DFT results

1. As₂GaIn₃P₂ (space group #5): DFT (PBEsol) unit-cell volume 811.2 Å³, number of formula units Z 4
2. BaF₆Pb₂ (space group #12): r2SCAN meta-GGA unit-cell volume (Z = 2) 398.7 Å³, volume per atom 22.15 Å³
3. AcLaMnNdO₃PTe (space group #129): HSE06 hybrid DFT unit-cell volume (18 atoms) 376.6 Å³, volume per atom 20.92 Å³
4. AgO₂Y (space group #194): r2SCAN meta-GGA unit-cell volume 131.9 Å³, number of formula units Z 2
5. Br₃Cl₅TaY (space group #1): SevenNet-l3i5+D3(BJ) (machine-learned potential) unit-cell volume 304.3 Å³, number of formula units Z 1
6. SeSn₃Te₂ (space group #62): r2SCAN+rVV10 unit-cell volume 735.4 Å³, number of formula units Z 4
7. Ga₂SSi (space group #122): r2SCAN+D3(BJ)-ATM unit-cell volume 340.5 Å³, number of atoms in the cell 16, volume per atom 21.28 Å³
8. In₃La₃Pd₂ (space group #189): r2SCAN meta-GGA unit-cell volume (Z = 1) 212.6 Å³, volume per atom 26.57 Å³
9. RhSc₂Zn (space group #123): r2SCAN meta-GGA unit-cell volume (Z = 1) 70.11 Å³, volume per atom 17.53 Å³
10. Al₄Au₃PdSr₂ (space group #115): r2SCAN meta-GGA unit-cell volume (Z = 1) 209.2 Å³, volume per atom 20.92 Å³
11. AsBiMg₂O₆ (space group #63): DFT (PBEsol) unit-cell volume 524.9 Å³, number of atoms in the cell 40
12. Lu₆O₆S₂Se (space group #162): DFT (PBEsol) unit-cell volume 231.2 Å³, number of formula units Z 1
13. Hg₂SeTe₃Zn₂ (space group #160): Stillinger-Weber (force field) unit-cell volume (hexagonal axes) 709.6 Å³, number of formula units Z 3, volume per atom 29.57 Å³
14. MgSc2O (space group R-3m): BLYP unit-cell volume (hexagonal axes, 12 atoms) 214.0 Å³, volume per atom 17.84 Å³
15. ZrTi2NiSi4 (space group Pm): DFT (PBEsol) unit-cell volume (8 atoms) 120.5 Å³
16. zinc-blende HfC (space group F-43m): DFT (PBE) unit-cell volume (8 atoms) 128.2 Å³, volume per atom 16.03 Å³
17. Mo2S3Se (space group C2/m): PET-OMat-S+D3(BJ) (machine-learned potential) unit-cell volume 434.0 Å³, number of formula units Z 4
18. HfTi3Zn2 (space group P4/mmm): r2SCAN meta-GGA unit-cell volume 101.6 Å³, number of formula units Z 1, volume per atom 16.93 Å³
19. AlNZr₂ MAX phase: DFT (PBEsol) unit-cell volume 128.6 Å³, number of atoms in the cell 8
20. CdInPTe (space group #160): DFT-LDA unit-cell volume (hexagonal axes) 339.8 Å³, number of atoms in the cell 12
21. ordered Cs₀.₅Rb₁.₅TlAgTe₂ (space group #6): DFT-LDA unit-cell volume (12 atoms) 424.4 Å³
22. AgAl₃As₂Se₂ (space group #115): DFT-LDA unit-cell volume (8 atoms) 186.1 Å³
23. LaTe₃Zr (space group #12): r2SCAN meta-GGA unit-cell volume (Z = 4) 633.3 Å³, volume per atom 31.66 Å³
24. lithium scandate (space group #194): r2SCAN meta-GGA unit-cell volume 99.74 Å³, number of atoms in the cell 8
25. Li2AlGaC2 (space group P-4m2): rev-vdW-DF2 unit-cell volume 60.58 Å³, number of atoms in the cell 6
26. Au₆Ba₁₂N (space group #148): r2SCAN meta-GGA unit-cell volume (hexagonal axes) 2343 Å³, number of atoms in the cell 57
27. Co (space group Fm-3m): DFT (PBEsol) unit-cell volume (4 atoms) 41.53 Å³
28. MoO₅W (space group #38): DFT (PBEsol) unit-cell volume (Z = 2) 183.3 Å³, volume per atom 13.09 Å³
29. Ba2AlNbO6 (space group P4/mmm): DFT (PBEsol) unit-cell volume 126.7 Å³, number of atoms in the cell 10
30. ZnSe (space group P42/mnm): WC unit-cell volume (8 atoms) 188.0 Å³
31. CrKP₂S₂Se₅ (space group #5): r2SCAN+rVV10 unit-cell volume 567.2 Å³, number of atoms in the cell 22
32. Bi₂Li₈Te (space group #71): r2SCAN meta-GGA unit-cell volume (22 atoms) 444.4 Å³